According to r2SCAN+rVV10, orthorhombic TeSeBr (space group Cmcm, No. 63) has a colour CIELAB (L*) of 78, a colour CIELAB (a*) of 0.00, a colour CIELAB (b*) of 2 and a colour CIELAB (C*) of 2.
According to SCAN, Zr4TaN4 (space group I4/m) has a formation energy of -1.71 eV per atom.
At the r²SCAN level, MgTeO4 (space group P2/c) shows a rms displacement along one axis at 0 K (Mg) of 0.050 Å, a rms displacement along one axis at 0 K (Te) of 0.028 Å and a rms displacement along one axis at 0 K (O) of 0.052 Å.
According to r2SCAN with HSE06 band edges, interstitial Li in strontianite (SrCO3) (space group Pnma) (in the growth that favours it most) (remark: further charges may be stable) has a formation energy with Fermi level in mid gap of 0.41 eV.